Formula & Space group & System & Method & Remark & Result \\
\hline
SnGe & C2/m & -1.2% biaxial strain in the (010) plane & r²SCAN & doubtful & average v$_{F}$ 9.349 10⁵ m/s \\
NbS & P6$_{3}$/mmc & starting from the wurtzite structure & LDA & - & average v$_{F}$ 3.746 10⁵ m/s; E − E(NiAs-type) 544.1 meV/atom \\